BLYP run on cubic BP finished: unit cell volume = 97.06 Å³, number of formula units Z = 4
DFT-PBEsol run on KRbCo2O3 (space group R-3m, no. 166) (remark: not the ground state) finished: unit cell volume (hexagonal axes, Z = 3) = 483.5 Å³, volume per atom = 23.03 Å³
DFT (r2SCAN) run on ZnScSe2 (space group R-3m, no. 166) finished: unit cell volume (hexagonal axes) = 246.0 Å³, number of atoms in the cell = 12
DFT-PBEsol run on GaAl7 (space group Cmmm, no. 65) finished: unit cell volume = 262.1 Å³, number of formula units Z = 2